Compound; Space group; Functional; Unit-cell volume [Å³]; Number of formula units Z; Volume per atom [Å³]
K2Na2TiTe4; C222; DFT (PBEsol); 703.4; 2; 39.08